Simulation summary

When Fm-3m Th(111) on P-3m1 HfS2(0001) is calculated with r²SCAN+rVV10 with HSE06 band edges (remark: this method failed a lab check: a barrier's change between two metals on one substrate), the electron barrier is 0.26 eV and the hole barrier is 1.58 eV.

When a GaN channel with an amorphous Ti0.7Si0.3O1.22N0.52 dielectric is calculated with r²SCAN with hybrid band edges (remark: a learned potential made the glass; this method failed a lab check: barrier for electrons), the electron barrier is 0.591 eV.